DFT results

crystal & space group & case & theory & mean transverse strain ε_trans [%] \\
\hline
trigonal In5AlAs3Bi3 & P3m1 & -3% [11-20] uniaxial strain & r2SCAN & 0.861 \\
CrAu2 & I4/mmm & +2.4% uniaxial strain along [001] & PBEsol & -0.958 \\
rhombohedral RuCu3Al3 & R3m & +1% [11-20] uniaxial strain & r2SCAN & -0.384 \\
ZrTiSnSe6 & P3m1 & +1% uniaxial strain along [0001] & HSE06+D3 & -0.027 \\